WSSe (P3m1) | r2SCAN+D3(BJ) | unit-cell volume (9 atoms) 173.0 Å³
Pt5SrP2 (Immm) | r²SCAN | unit-cell volume (16 atoms) 272.8 Å³
Al2In3As2NP2 (Cm) | r²SCAN | cell volume V (Z = 2) 437.4 Å³
HfB2 (Cmmm) | SevenNet-l3i5 (machine-learned potential) | cell volume V (6 atoms) 59.81 Å³
ZnAg2GeTe4 (I-4) | r2SCANh | unit-cell volume 487.2 Å³ | number of atoms in the cell 16
Ba3MgTa2O9 (P-3m1) | r²SCAN | unit cell volume 205.5 Å³ | number of formula units Z 1
WB2 (Pmmn) | GGA-PBEsol | cell volume (6 atoms) 56.64 Å³
SrCaCu(PO4)2 (P-1) | r2SCAN+U | cell volume (26 atoms) 325.0 Å³ | volume per atom 12.50 Å³
NbSeS (Pm) | r2SCAN+D3(BJ) | volume of the unit cell (12 atoms) 246.2 Å³
BiSb (Fm-3m) | GGA-PBE | cell volume V 261.7 Å³ | number of atoms in the cell 8
Sr2Rh4IrSb3 (P-4m2) | r²SCAN | unit-cell volume 211.4 Å³ | number of atoms in the cell 10 | volume per atom 21.14 Å³
Cd2Zr3O8 (C2/m) | r²SCAN | volume of the unit cell (26 atoms) 370.6 Å³ | volume per atom 14.26 Å³
RbSiH2 (C2) | LDA | volume of the conventional unit cell (16 atoms) 342.4 Å³
rock-salt AlN | GGA-PBE | unit cell volume (Z = 4) 67.40 Å³
GaZrPt2 (P6_3/mmc) | r²SCAN | cell volume V (8 atoms) 137.8 Å³
tetragonal TlSe (I4/mcm) | r2SCAN+rVV10 | volume of the conventional unit cell (Z = 8) 452.3 Å³ | volume per atom 28.27 Å³